Computed values

Task: estimate the r²SCAN+U result for CoPtIrO6 in P-31c.
Answer: first-neighbor distance r(Ir–O) 1.94 angstrom, first-neighbor distance r(Pt–O) 2.00 angstrom and first-neighbor distance r(Co–O) 2.11 angstrom

Task: estimate the DFT (r2SCAN) result for tetragonal Ag₁₂Al₃Sn in P4/mmm.
Answer: first-neighbor distance r(Ag–Al) 2.85 angstrom, smallest silver–silver separation d_min 2.86 angstrom and first-neighbor distance r(Ag–Sn) 2.90 angstrom

Q: What does DFT (r2SCAN) give for trigonal MgZrPd₂Al₂ in P3̄m1?
A: The first-neighbor distance r(Pd–Al) is 2.54 angstrom, the first-neighbor distance r(Mg–Al) is 2.90 angstrom and the first-neighbor distance r(Zr–Pd) is 2.98 angstrom.

Task: estimate the r²SCAN+rVV10 result for trigonal Na₂SnBr₆ in P3̄1m.
Answer: first-neighbor distance r(Sn–Br) 2.63 angstrom and first-neighbor distance r(Na–Br) 2.92 angstrom

Q: What does DFT (r2SCAN) give for monoclinic K₂Ti(O₂)F₄·H₂O in P2₁/c?
A: The first-neighbor distance r(O–H) is 0.97 angstrom, the smallest oxygen–oxygen separation d_min is 1.46 angstrom, the first-neighbor distance r(H–F) is 1.79 angstrom, the first-neighbor distance r(Ti–O) is 1.87 angstrom, the first-neighbor distance r(Ti–F) is 1.89 angstrom and the first-neighbor distance r(K–F) is 2.64 angstrom.

Task: estimate the DFT (r2SCAN) result for orthorhombic Ca₂CuF₆ in Cmce.
Answer: first-neighbor distance r(Cu–F) 1.89 angstrom and first-neighbor distance r(Ca–F) 2.31 angstrom

Q: What does DFT (r2SCAN) give for tetragonal TaRh₂Pt in P4/mmm?
A: The first-neighbor distance r(Rh–Pt) is 2.74 angstrom and the first-neighbor distance r(Ta–Rh) is 2.74 angstrom.

Task: estimate the DFT (r2SCAN) result for La10Ge3Sb3 in P-62m.
Answer: first-neighbor distance r(La–Ge) 3.15 angstrom, first-neighbor distance r(La–Sb) 3.20 angstrom and smallest lanthanum–lanthanum separation d_min 3.22 angstrom

Q: What does DFT (r2SCAN) give for orthorhombic CoInZrS₃ in Cmcm?
A: The first-neighbor distance r(Co–S) is 2.26 angstrom, the first-neighbor distance r(Zr–S) is 2.58 angstrom and the first-neighbor distance r(In–S) is 3.05 angstrom.

Task: estimate the DFT (r2SCAN) result for tetragonal Pd₂Pt₆Sn in P4₂/mnm.
Answer: first-neighbor distance r(Pd–Sn) 2.77 angstrom and smallest platinum–platinum separation d_min 2.79 angstrom

Task: estimate the DFT (r2SCAN) result for tetragonal La₂MnZnC in P4/mmm.
Answer: first-neighbor distance r(Mn–C) 1.96 angstrom, first-neighbor distance r(La–C) 2.67 angstrom and first-neighbor distance r(La–Zn) 3.31 angstrom

Q: What does DFT (r2SCAN) give for monoclinic ZrTi₂Ni₃PdAs₄ in Pm?
A: The first-neighbor distance r(Ni–As) is 2.32 angstrom, the first-neighbor distance r(Pd–As) is 2.47 angstrom, the first-neighbor distance r(Ti–As) is 2.48 angstrom and the first-neighbor distance r(Zr–As) is 2.67 angstrom.

Task: estimate the DFT (r2SCAN) result for tetragonal Ti₃Pt₄Bi₄ in I4̄2m.
Answer: first-neighbor distance r(Ti–Pt) 2.60 angstrom and first-neighbor distance r(Pt–Bi) 2.71 angstrom

Task: estimate the r²SCAN+rVV10 result for monoclinic PtTe₄Cl in C2/m.
Answer: first-neighbor distance r(Pt–Te) 2.66 angstrom and first-neighbor distance r(Te–Cl) 2.92 angstrom

Q: What does DFT (r2SCAN) give for monoclinic Ba₈Sr₂Mg in C2/m?
A: The first-neighbor distance r(Ba–Mg) is 3.75 angstrom, the smallest barium–barium separation d_min is 4.04 angstrom and the first-neighbor distance r(Ba–Sr) is 4.17 angstrom.

Q: What does DFT (r2SCAN) give for trigonal RbNaPtH₆ in P312?
A: The first-neighbor distance r(Pt–H) is 1.63 angstrom, the first-neighbor distance r(Na–H) is 2.29 angstrom and the first-neighbor distance r(Rb–H) is 2.76 angstrom.

Q: What does DFT (r2SCAN) give for Y4Ga5Ge2 in P2/m?
A: The smallest germanium–germanium separation d_min is 2.43 angstrom, the first-neighbor distance r(Ga–Ge) is 2.50 angstrom, the smallest gallium–gallium separation d_min is 2.60 angstrom, the first-neighbor distance r(Y–Ge) is 2.98 angstrom and the first-neighbor distance r(Y–Ga) is 3.00 angstrom.

Q: What does DFT (r2SCAN) give for trigonal Fr₃La(AsO₄)₂ in P3̄m1?
A: The first-neighbor distance r(As–O) is 1.67 angstrom, the first-neighbor distance r(La–O) is 2.40 angstrom and the first-neighbor distance r(Fr–O) is 2.94 angstrom.

Task: estimate the DFT (r2SCAN) result for MgMn3C in P4mm.
Answer: first-neighbor distance r(Mn–C) 1.94 angstrom and first-neighbor distance r(Mg–Mn) 2.83 angstrom

Task: estimate the r²SCAN+rVV10 result for monoclinic C₁₀H₁₈N₂NiO₈ in P2₁/c.
Answer: first-neighbor distance r(H–O) 0.99 angstrom, first-neighbor distance r(H–C) 1.09 angstrom, first-neighbor distance r(C–O) 1.25 angstrom, first-neighbor distance r(N–C) 1.33 angstrom and first-neighbor distance r(Ni–O) 2.04 angstrom

Q: What does DFT (r2SCAN) give for cubic TaWFe₄ in F4̄3m?
A: The smallest iron–iron separation d_min is 2.40 angstrom, the first-neighbor distance r(Ta–Fe) is 2.82 angstrom and the first-neighbor distance r(W–Fe) is 2.82 angstrom.

Q: What does DFT (r2SCAN) give for La2Si2O7 in P21/c?
A: The first-neighbor distance r(Si–O) is 1.62 angstrom and the first-neighbor distance r(La–O) is 2.38 angstrom.

Q: What does DFT (r2SCAN) give for monoclinic Mg₂Pd₃Ga₉ in C2/c?
A: The smallest gallium–gallium separation d_min is 2.47 angstrom, the first-neighbor distance r(Pd–Ga) is 2.47 angstrom and the first-neighbor distance r(Mg–Pd) is 2.88 angstrom.

Task: estimate the r²SCAN+rVV10 result for monoclinic C₁₂H₂₂Br₂ in C2/c.
Answer: first-neighbor distance r(C–H) 1.08 angstrom, smallest carbon–carbon separation d_min 1.37 angstrom and first-neighbor distance r(C–Br) 2.02 angstrom